Calculated properties

gold (111)/strontium molybdate (112) (scheelite type) interface
functional: r2SCAN+rVV10
equilibrium interfacial distance d0: 1.93 Å

Na3FePd2O6 (P-1, #2)
functional: r2SCAN+U
magnetic moment: 0.00 μB per atom